Simulation summary

* Ru1 Zn3 (space group No. 221): r²SCAN cell volume V 53.40 Å³, number of formula units Z 1, volume per atom 13.35 Å³
* Cr2 Ge1 O8 Se1 (space group No. 65): r2SCAN+U cell volume V 230.6 Å³, number of formula units Z 2
* Cu1 O2 Zn1 (space group No. 12): GGA-PBEsol cell volume V 151.4 Å³, number of atoms in the cell 16, volume per atom 9.465 Å³
* ordered Hf0.5Zr0.5Co2 (space group No. 164): MACE-MPA-0 (machine-learned potential) conventional cell volume 165.5 Å³, number of atoms in the cell 12
* K1 O2 Ta1 (space group No. 194): GGA-PBEsol unit cell volume 99.30 Å³, number of atoms in the cell 8
* Ga9 Mn3 Y1 (space group No. 12): GGA-PBEsol unit cell volume 390.9 Å³, number of formula units Z 2
* Nb3 P8 Ta1 (space group No. 1): GAM (remark: doubtful: it relaxed to a cell whose proportions differ from the given one's by over 8%) unit cell volume 177.9 Å³, number of formula units Z 1
* cadmium orthogermanate (Cd2GeO4) (space group No. 12): GGA-PBEsol volume of the conventional unit cell (14 atoms) 164.3 Å³